Calculated properties

Compound	Space group	Theory	Result
Al4TeSe2S	P3m1, no. 156	r2SCAN+D3(BJ)	unit-cell volume 204.3 Å³; number of formula units Z 1
LiLaTiNbO6	F-43m	PBEsol	unit cell volume 478.5 Å³; number of formula units Z 4
Cd2ZnF6	P-3m1	r2SCAN	cell volume (9 atoms) 103.0 Å³
GeSiO4	I-4	PBEsol	unit cell volume (12 atoms) 185.6 Å³
CoPt2Cu	I4/mmm	r2SCAN	volume of the conventional unit cell (8 atoms) 107.9 Å³
Nb3Zr	Cmmm, no. 65	PBEsol	unit cell volume 147.9 Å³; number of atoms in the cell 8; volume per atom 18.48 Å³
In2AuNi3	P-3m1, no. 164	MACE-MPA-0 (machine-learned potential)	cell volume 90.33 Å³; number of atoms in the cell 6; volume per atom 15.05 Å³
TiHfSi2	Cmmm, no. 65	LAK	conventional cell volume 131.2 Å³; number of formula units Z 2
ZnHgS2	R-3m	LDA	cell volume (hexagonal axes) 210.0 Å³; number of atoms in the cell 12; volume per atom 17.50 Å³
LiMgLaPd2	F222	HSE06	cell volume V 411.4 Å³; number of formula units Z 4; volume per atom 20.57 Å³
sodium tetraselenoantimonate	P-43m, no. 215	r2SCAN+rVV10	volume of the conventional unit cell (8 atoms) 258.0 Å³; volume per atom 32.25 Å³
Al2Ga2P3As	Amm2	PBEsol	conventional cell volume 335.1 Å³; number of formula units Z 2; volume per atom 20.94 Å³
Tl5F3Br2	C2/m, no. 12	PET-MAD-S 1.6 (machine-learned potential)	unit cell volume 576.1 Å³; number of formula units Z 2
Al7InMn3SrTe16	P1, no. 1	HSE06	unit-cell volume 944.2 Å³; number of atoms in the cell 28; volume per atom 33.72 Å³
NiNb2Te6	C2/m, no. 12	r2SCAN+rVV10	unit cell volume (Z = 2) 484.6 Å³
GaNi2As	Pmn2_1, no. 31	LDA	unit-cell volume (8 atoms) 102.3 Å³
Tl4Sr2BaO9	R32, no. 155	MACE-MPA-0+D3(BJ) (machine-learned potential)	unit cell volume (hexagonal axes, 48 atoms) 793.0 Å³
Ga3CuLa	I4mm, no. 107	r2SCAN	cell volume 190.6 Å³; number of atoms in the cell 10
thallium hafnium bromide	Fm-3m, no. 225	r2SCAN+rVV10	cell volume 1128 Å³; number of formula units Z 4
sudburyite (palladium monoantimonide)	P6_3/mmc, no. 194	PBEsol	volume of the conventional unit cell 80.64 Å³; number of formula units Z 2
Pt2AgCu3Al2	R3m	SevenNet-l3i5 (machine-learned potential)	cell volume V (hexagonal axes, Z = 3) 337.9 Å³
K2TaNbTe4	P-6m2	r2SCAN+rVV10	volume of the conventional unit cell 221.9 Å³; number of atoms in the cell 8
titanium(IV) oxide(B)	-	PBEsol	volume of the unit cell (24 atoms) 283.9 Å³; volume per atom 11.83 Å³
GeSiC	I-4m2, no. 119	r2SCAN	volume of the conventional unit cell (12 atoms) 167.8 Å³; volume per atom 13.98 Å³